First-principles data

r²SCAN+rVV10 predicts that La4Sb2N (I4/mmm) has a magnitude of the N quadrupole coupling constant of 2.42 MHz and a max. NQR freq. (N) of 1.81 MHz.
strained cells' levels (r²SCAN, without spin-orbit coupling) predicts that Sb2TeSe2 (R3m) (temperature: 600, bands: hse06, carriers: electrons, doping: 19) has a deformation potential Ξ of the conduction band of 4.5 eV.
rVV10 predicts that tribromofluoromethane (Pnma) (pressure: 4.5 GPa) has a harmonic mean of the directional hole effective masses of 1.658 m0.
HISS predicts that ordered Mo0.75W0.25O2 (Pm-3m) (remark: doubtful: the cells may be in different spin or electronic states, so their differences needn't come from the stated change) has a calculated electronic band gap of 2.6 eV.
HISS gives TiRhNi4 intermetallic (F-43m) a calculated electronic band gap of 0.0 eV.
r²SCAN+rVV10 predicts that C21H16O3 (P2_1) has an energy above the convex hull of 189 meV per atom, an energy of cohesion of 5.33 eV atom⁻¹ and a mass per unit volume of 1.48 g/cm3.
r²SCAN with spin–orbit coupling gives Ba2B10O17 (P-1) a VB spin splitting of 0.00 meV, a valence-band spin-splitting coefficient α of 0.00 eV Å, a spin-orbit-induced spin splitting in the conduction band of 0.00 meV and a conduction-band spin-splitting coefficient α of 0.00 eV Å.
r²SCAN gives copper sulphate (C2/c) a me* of 21.00 m0.
HSEsol gives Ti3TaC3 (titanium tantalum carbide) (Cmcm) a cell volume per atom of 11 Å³ per atom.
r²SCAN+SOC predicts that HgHfPd intermetallic (P4/nmm) (remark: doubtful: it includes the strain energy of another functional's geometry) has a ΔHf of -0.4 eV atom⁻¹.
r²SCAN gives YPd7Sb2 (yttrium palladium antimonide) (I4/mmm) an elastic stiffness C11 of 148 GPa, an elastic stiffness C12 of 114 GPa, an elastic stiffness C13 of 123 GPa, an elastic stiffness C33 of 163 GPa, an elastic stiffness C44 of 58.7 GPa and an elastic stiffness C66 of 42.8 GPa.
r²SCAN gives Ta3MoN2 (tantalum molybdenum nitride) (P3m1) (+1.5% isotropic strain within the (0001) plane) a calculated electronic band gap of 0.0 eV.
r²SCAN gives Ca2Cu3Zn4Al (P-4m2) an elastic stiffness C11 of 88.6 GPa, an elastic stiffness C12 of 43.9 GPa, an elastic stiffness C13 of 74.0 GPa, an elastic stiffness C33 of 91.2 GPa, an elastic stiffness C44 of 30.3 GPa and an elastic stiffness C66 of 21.7 GPa.
r²SCAN+U predicts that Na2CoAsO7C (P2_1/m) has a calculated Eg (direct) of 2.73 eV.
r²SCAN gives Ag2Lu2Ba2SeS5 (Cm) a me* of 0.45 m0.
HSE06 predicts that a neutral vacancy on the gallium sublattice (site 3 of 4) in Ga4InAs4Sb (Cm) (30-atom simulation cell) has a calculated maximum bandgap in the neighbourhood of the Fermi energy of 0.673 eV and a calculated E_gap (HOMO-LUMO) of 0.000 eV.